First-principles data

rhombohedral Rb2MgVBr6 (rubidium magnesium vanadium bromide) (space group #166) / r2SCAN+U+rVV10 / theoretical minimum direct band gap 2.83 eV
orthorhombic Y7Rh2Pd2 intermetallic (space group #44) / r²SCAN / atomic volume 25.0 Å³ per atom
orthorhombic Pd3Cu2As (palladium copper arsenide) (space group #65) / r²SCAN / interband contribution to ε_2 at 0.5 eV 80 / interband contribution to ε_2 at 0.75 eV 70 / interband contribution to ε_2 at 1 eV 46 / interband contribution to ε_2 at 1.25 eV 33 / interband contribution to ε_2 at 1.5 eV 27 / interband contribution to ε_2 at 2 eV 19
orthorhombic TiOBr (space group #59), calculated at 300 K / r2SCAN+U+rVV10 / frequency at which the normalised accumulated lattice thermal conductivity reaches 50% 79 cm⁻¹ / frequency at which the normalised accumulated lattice thermal conductivity reaches 90% 343 cm⁻¹
antifluorite Ca2Ge, Li_Ca defect / DD-RSH-CAM / trap level E_t − E_v (0/−) 0.33 eV / trap depth E_c − E_t (0/−) 0.77 eV
trigonal Cs3PbCd2Br9 (cesium lead cadmium bromide) (space group #164) / r2SCAN+rVV10 / mean Cs Bader volume 41.1 Å³ / mean Pb Bader volume 23.4 Å³ / mean Cd Bader volume 16.6 Å³ / mean Br Bader volume 39.0 Å³
tetragonal ordered PtSe0.25S0.75 (space group #115) / r²SCAN / shear modulus μ 32 GPa / elastic modulus (E) 90 GPa
tetragonal AgMg2GaSe4 (silver magnesium gallium selenide) (space group #121) / r2SCAN+rVV10 and r2SCAN / strongest infrared line wavenumber 288 cm⁻¹ / integrated intensity of the strongest infrared absorption band 488 km/mol / infrared intensity sum 1790 km/mol / highest polar longitudinal optical phonon frequency 324 cm⁻¹
tetragonal BaHN (space group #107) / GGA-PBEsol / min. optical phonon freq. at Γ (imag. as negative) 158.9 cm⁻¹ / mean clamped-ion dielectric constant 5.132 / orientationally averaged refractive index in the long-wavelength limit 2.265 / refractive index difference n_e − n_o -0.111
rhombohedral La8AuAs3Te4 (space group #166) / r2SCAN+rVV10 / band center ε_4s − E_F of occupied As states -10.50 eV / occupation n_4p per As atom 3.8 / band center ε_4p − E_F of occupied As states -2.51 eV / occupation n_5s per Te atom 1.6 / band center ε_5s − E_F of occupied Te states -11.88 eV / occupation n_5p per Te atom 4.4
orthorhombic Ca2Zn2Al intermetallic (space group #71) / LDA / min. optical phonon freq. at Γ (imag. as negative) 107.3 cm⁻¹
HoAuSn(110) (F-43m)/AlGaAs2(112) (P-4m2) [zincblende (110)] heterojunction / r2SCAN+rVV10 with HSE06 band edges (remark: 4f levels left out) / valence band step from AlGaAs2 to HoAuSn 1.05 eV / conduction band step from AlGaAs2 to HoAuSn -0.663 eV
monoclinic TlIn2GaBr4 (thallium indium gallium bromide) (space group #10) / r2SCAN+rVV10 / energy above the convex hull 111 meV/atom / cohesive energy (E_coh) 2.75 eV per atom / ρ_calc 5.02 g/cm³ / energy of formation including the spin-orbit interaction -0.646 eV per atom
monoclinic InAl4AsSb3P (space group #8) / GGA-PBEsol / average electron effective mass 0.12 m_0
rhombohedral SrLaTeSe (space group #160) / r2SCAN+rVV10 / product of resistivity and electron mean free path along the least favourable axis 28.1 ×10⁻¹⁶ Ω m²
Fm-3m BaO(100) on Fm-3m K2Pt(111) / r2SCAN+rVV10 with HSE06 band edges / valence band step from K2Pt to BaO -0.472 eV / conduction band step from K2Pt to BaO 0.929 eV